At the vdW-DF-cx level, ScSe3 (P21/m) shows a depth of a free layer's highest filled level below the vacuum's of 5.698 eV, a step in the vacuum level across a free layer of 0.00 eV, a calculated excess of a free layer's band gap over the crystal's of 0.00 eV, a net moment of a free layer of 0 μB per nm² and an exfoliation energy of 22.4 meV/Å².